Computed values

When Sr$_5$C$_2$Te (space group Cmmm, orthorhombic) is calculated with r2SCAN, the net magnetic moment is 0.00 μB per formula unit.
We ran r2SCAN+rVV10 on calcium palladium germanide (Ca$_2$Pd$_2$Ge) (space group Cmce, orthorhombic) and found that its magnetic moment is 0.00 μB/formula unit.
We ran r2SCANh on scandium gallium aluminum phosphide (ScGa$_{11}$Al$_4$P$_{16}$) (space group I-42m, tetragonal) and found that its total spin moment is 0.00 μB/formula unit.
We ran r2SCAN+U on beta-CrPO$_4$ and found that its magnetic moment is 0.00 μB per formula unit.
When zirconium gallium iron nitride (Zr$_6$Ga$_2$FeN$_3$) (space group C2/m, monoclinic) is calculated with HSEsol (remark: another spin order may be lower), the total magnetic moment is 1.80 μB/formula unit.
When titanium aluminum germanide (Ti$_2$AlGe$_2$) (space group Pmmn, orthorhombic) is calculated with r2SCAN, the total magnetic moment per formula unit is 0.00 μB.
We ran PBE+U on magnesium nickel aluminum oxide (Mg$_2$NiAlO$_5$) (space group Ima2, orthorhombic) (remark: another spin order may be lower) and found that its total magnetic moment is 1.00 μB per formula unit.
When La$_4$CuIn$_{12}$ intermetallic (space group Im-3m, cubic) is calculated with r2SCAN, the net magnetic moment is 0.00 μB per formula unit.